Calculated properties

Q: What does r2SCAN give for a neutral Mg vacancy (V_Mg) (next to 8 Mg, 2 Sr and 2 Zn) in ZnMg4Sr (space group No. 51) (24-atom cell, from the pure elements)?
A: The formation energy is 0.93 eV.

Task: estimate the r2SCAN result for a neutral Si vacancy (V_Si) in Al2Sr3Si2 (space group No. 71) (Si-rich).
Answer: formation energy 2.60 eV

Task: estimate the SevenNet-0 (machine-learned potential) result for a neutral H vacancy (site 2 of 2) in H2CuSeO5 (space group P-1) (36-atom cell, from the pure elements).
Answer: formation energy 2.29 eV

Task: estimate the r²SCAN+U result for a neutral Ba vacancy (V_Ba) in Ti3LaBa2O9 (space group No. 65) (Ba-rich).
Answer: formation energy 3.55 eV

Task: estimate the MS-PBEl result for a neutral Si vacancy (V_Si) (site 11 of 15) in ordered Sn0.0625Si0.9375 (space group No. 156) (64-atom cell, Sn-rich) (remark: doubtful: it includes the strain energy of another functional's geometry).
Answer: formation energy 3.09 eV

Q: What does r²SCAN+rVV10 give for a neutral Se vacancy (V_Se) in ZnCu2SiSe4 (space group No. 82) (Se-rich)?
A: The formation energy is 2.91 eV.

Task: estimate the PET-MAD-S 1.6 (machine-learned potential) result for a neutral Sc interstitial in MgSc14Hf (space group P4/mmm) (32-atom cell, from the pure elements) (remark: doubtful).
Answer: formation energy 2.37 eV

Task: estimate the r2SCAN result for a neutral Pt vacancy (V_Pt) (site 1 of 3) in AlPt4Mg2Si3 (space group No. 115) (40-atom cell, from the pure elements).
Answer: formation energy 1.80 eV